When NiAl (110)/Te2SO7 (110) is calculated with r²SCAN+rVV10 with HSE06 band edges (remark: this method failed a lab check: a barrier's change between two metals on one substrate), the E_c − E_F at the interface is 2.35 eV and the E_F − E_v at the interface is 2.47 eV.
We ran r²SCAN+rVV10 with HSE06 band edges on ZrTe (10-10)/NaCl (100), fit 2 (remark: this method failed a lab check: a barrier's change between two metals on one substrate) and found that its E_c − E_F at the interface is 3.53 eV and its E_F − E_v at the interface is 3.15 eV.
When Cd (0001)/PrOI (001) is calculated with r²SCAN+rVV10 with HSE06 band edges (remark: this method failed a lab check: a barrier's change between two metals on one substrate; 4f levels left out), the E_c − E_F at the interface is 1.31 eV and the E_F − E_v at the interface is 3.01 eV.
When LaSi on ZnO(10-10) is calculated with r²SCAN with HSE06 band edges (remark: this method failed its lab check), the E_c − E_F at the interface is -0.38 eV and the E_F − E_v at the interface is 2.88 eV.